| Compound | Symmetry | Theory | Remark | Result |
|---|---|---|---|---|
| InCoMn₂ | #44 | DFT-r2SCAN | - | quadrupole coupling size (In) 72.9 MHz; highest NQR line (In) 11.6 MHz |
| Fe₄Sr₄O₁₁ | #65 | r2SCAN+U | without LO-TO splitting | highest zone-center phonon frequency 693 cm-1 |
| Rb2ScSi4O10F | I4/m | DFT-r2SCAN | - | rms displacement along one axis at 298 K (Rb) 0.112 Å; rms displacement along one axis at 298 K (Sc) 0.070 Å; rms displacement along one axis at 298 K (Si) 0.072 Å; rms displacement along one axis at 298 K (O) 0.109 Å; rms displacement along one axis at 298 K (F) 0.124 Å |
| Tl₈SI₃Cl₃ | #166 | r2SCAN+rVV10 | - | energy above hull 75 meV/atom; cohesive energy 2.80 eV/atom; density 6.21 g/cm³; formation energy with spin-orbit coupling -0.706 eV/atom |